1. Ba3CoSn2O9 (P-3m1): r²SCAN+U C_v(50 K) 60 J/(mol K), C_v(100 K) 158 J/(mol K), C_v(200 K) 267 J/(mol K), C_v(298 K) 314 J/(mol K), C_v(600 K) 357 J/(mol K), C_v(1000 K) 368 J/(mol K)
2. Lu4Hf3O12 (P-1): r2SCAN C_v(50 K) 68 J/(mol K), C_v(100 K) 163 J/(mol K), C_v(200 K) 298 J/(mol K), C_v(298 K) 370 J/(mol K), C_v(600 K) 443 J/(mol K), C_v(1000 K) 462 J/(mol K)
3. Y5ScN6 (C2/m): r2SCAN C_v(50 K) 29 J/(mol K), C_v(100 K) 103 J/(mol K), C_v(200 K) 203 J/(mol K), C_v(298 K) 246 J/(mol K), C_v(600 K) 284 J/(mol K), C_v(1000 K) 294 J/(mol K)
4. Na3CoO3 (P-1): r²SCAN+U C_v(50 K) 23.1 J/(mol K), C_v(100 K) 70.7 J/(mol K), C_v(200 K) 123.9 J/(mol K), C_v(298 K) 146.3 J/(mol K), C_v(600 K) 165.9 J/(mol K), C_v(1000 K) 171.5 J/(mol K)
5. ordered Sn0.5Ge0.5Te (Pm): r²SCAN+rVV10 C_v(50 K) 29.0 J/(mol K), C_v(100 K) 42.6 J/(mol K), C_v(200 K) 47.8 J/(mol K), C_v(298 K) 49.0 J/(mol K), C_v(600 K) 49.6 J/(mol K), C_v(1000 K) 49.8 J/(mol K)
6. Ba3MgIr2O9 (P-3m1): r2SCAN C_v(50 K) 57 J/(mol K), C_v(100 K) 146 J/(mol K), C_v(200 K) 255 J/(mol K), C_v(298 K) 306 J/(mol K), C_v(600 K) 354 J/(mol K), C_v(1000 K) 366 J/(mol K)
7. CsGdMo2O8 (P2/c): r2SCAN C_v(50 K) 65 J/(mol K), C_v(100 K) 125 J/(mol K), C_v(200 K) 192 J/(mol K), C_v(298 K) 229 J/(mol K), C_v(600 K) 274 J/(mol K), C_v(1000 K) 289 J/(mol K)
8. TiAuAl (P63/mmc): r2SCAN C_v(50 K) 22.2 J/(mol K), C_v(100 K) 44.4 J/(mol K), C_v(200 K) 63.3 J/(mol K), C_v(298 K) 69.0 J/(mol K), C_v(600 K) 73.2 J/(mol K), C_v(1000 K) 74.4 J/(mol K)
9. BiCuOSe (P4/nmm): r2SCAN C_v(50 K) 40.4 J/(mol K), C_v(100 K) 66.4 J/(mol K), C_v(200 K) 86.0 J/(mol K), C_v(298 K) 92.8 J/(mol K), C_v(600 K) 98.0 J/(mol K), C_v(1000 K) 99.2 J/(mol K)
10. Ba6Ru3O14 (P3): r2SCAN C_v(50 K) 147 J/(mol K), C_v(100 K) 283 J/(mol K), C_v(200 K) 419 J/(mol K), C_v(298 K) 483 J/(mol K), C_v(600 K) 545 J/(mol K), C_v(1000 K) 564 J/(mol K)
11. BaCaMgSbAs (Cmc21): r²SCAN+rVV10 C_v(50 K) 49.0 J/(mol K), C_v(100 K) 88.5 J/(mol K), C_v(200 K) 113.0 J/(mol K), C_v(298 K) 119.0 J/(mol K), C_v(600 K) 123.0 J/(mol K), C_v(1000 K) 124.0 J/(mol K)
12. K2MoO3S (C2/m): r2SCAN C_v(50 K) 53.2 J/(mol K), C_v(100 K) 94.5 J/(mol K), C_v(200 K) 129.5 J/(mol K), C_v(298 K) 144.9 J/(mol K), C_v(600 K) 163.8 J/(mol K), C_v(1000 K) 170.1 J/(mol K)